Within DFT (r2SCAN), LiSc3Se4 [R-3m] is found to have a total magnetic moment of 0.00 μB per formula unit.